According to SCAN, HfZrGe2O8 (Amm2, no. 38) has a calculated Eg (direct) of 1.568 eV.